DFT results

| crystal | symmetry | system | method | remark | result | expt. |
|---|---|---|---|---|---|---|
| TaTiC | P2_1/m | - | DFT-PBEsol | - | lowest optical phonon at the zone centre (negative if imaginary) 133.0 cm⁻¹ | - |
| PtFe7 | Pmmm | - | DFT-r2SCAN | - | volume 12.4 Å³/atom | - |
| Al20Li4O31 | P1 | - | DFT-r2SCAN | - | volume 9.0 Å³/atom | - |
| ordered Cd0.75Zn0.25Se | R3m | at 4 gigapascals | DFT-PBEsol | - | lowest optical phonon at the zone centre (negative if imaginary) 20.23 cm⁻¹ | - |
| SnZnCa | P6_3mc | - | DFT-r2SCAN | - | plasma frequency 1.65 eV; rms Fermi velocity 5.38 ×10⁵ m/s; resistivity times mean free path 103 ×10⁻¹⁶ Ω m²; lowest plasma frequency 1.29 eV; highest plasma frequency 1.80 eV; resistivity times mean free path along best axis 87.4 ×10⁻¹⁶ Ω m² | - |
| CrLi2O3 | Cmc2_1 | - | harmonic phonons (r2SCAN+U, with PBEsol+U's Born charges) | - | lowest optical phonon at Γ (negative if imaginary) by r2SCAN+U 154 cm⁻¹; mean phonon frequency by r2SCAN+U 407 cm⁻¹; zero-point energy by r2SCAN+U 75.7 meV per atom; top of the phonon spectrum by r2SCAN+U 896 cm⁻¹ | - |
| Ag0.367Cu0.633GaO2 | R-3m | random substitutional alloy | DFT-r2SCAN | - | volume 11.3 Å³/atom | - |
| orthorhombic-I hafnia | - | - | DFT-r2SCAN | - | energy above hull 15 meV/atom; cohesive energy 7.80 eV/atom; density 10.55 g/cm³; formation energy with spin-orbit coupling -3.781 eV/atom | HfO2 (phase not stated): cohesive energy 7.815 eV per atom (heats of formation), formation enthalpy -266 kcal/mol (298 K); HfO2 (tetragonal, P42/nmc): density 10 g/cm³ (high-temperature form) |
| ScLaF6 | Fm-3m | (110) face, terminated by 2 F over LaScF2, from the bulk band edges | DFT-r2SCAN | - | surface ionization energy 11.16 eV | - |
| InGa2PAs2 | Cm | S substituting for As (next to 3 Ga and 1 In), 1 in 12 | DFT-r2SCAN | doubtful | substitution energy 0.48 eV | - |
| cubic calcium metasilicate perovskite | Pm-3m | [001] axis strained uniaxially by +1% | DFT-r2SCAN | - | lowest optical phonon at the zone centre (negative if imaginary) 225.4 cm⁻¹; mean electronic relative permittivity 3.550; long-wavelength refractive index (mean over directions) 1.884; birefringence (extraordinary less ordinary index) 0.005 | unstrained CaSiO3 (wollastonite, P-1): refractive index 1.632 (at 589 nm, single listed value), size of the birefringence 0.014 (single crystal, at 589 nm) |
| CuAu4 | I4/mmm | - | DFT-r2SCAN | - | lattice constant a 2.881 Å; lattice constant c 19.68 Å; density 17.31 g/cm³; mean distance to the nearest neighbour 2.759 Å | - |